Computed values

| Formula | System | Functional | Emission FWHM at 300 K for hole capture in charge state 0 [eV] |
|---|---|---|---|
| beta-AlGaO<sub>3</sub> | substitutional Cr impurity at the Ga site | r²SCAN with HSE06 band edges | 0.77 |